First-principles data

Sc3Pd2Ga3 [P-62m]; r²SCAN; abs(C$_Q$) for Pd: 165 MHz; highest NQR transition frequency for Pd: 49.4 MHz; EFG tensor eigenvalue V$_{zz}$ for Ga: -6.69 ×10²¹ V/m²; Ga-site field-gradient asymmetry parameter: 0.37; abs(C$_Q$) for Ga: 27.6 MHz; highest NQR transition frequency for Ga: 14.1 MHz
MgK$_2$RbCl$_5$ [No. 71]; r2SCAN+rVV10; abs(C$_Q$) for K: 1.87 MHz; highest NQR transition frequency for K: 0.944 MHz; EFG tensor eigenvalue V$_{zz}$ for Mg: 0.162 ×10²¹ V/m²; Mg-site field-gradient asymmetry parameter: 0.77; abs(C$_Q$) for Mg: 0.778 MHz; highest NQR transition frequency for Mg: 0.214 MHz
PdSrGe [No. 109]; r²SCAN; abs(C$_Q$) for Pd: 158 MHz; highest NQR transition frequency for Pd: 45.9 MHz; EFG tensor eigenvalue V$_{zz}$ for Ge: -6.06 ×10²¹ V/m²; Ge-site field-gradient asymmetry parameter: 0.36; abs(C$_Q$) for Ge: 28.7 MHz; highest NQR transition frequency for Ge: 4.74 MHz
RhCuLi$_2$F$_8$ [No. 65]; r2SCAN+U; abs(C$_Q$) for Cu: 111 MHz; highest NQR transition frequency for Cu: 56.0 MHz; EFG tensor eigenvalue V$_{zz}$ for Rh: -20.1 ×10²¹ V/m²; Rh-site field-gradient asymmetry parameter: 0.36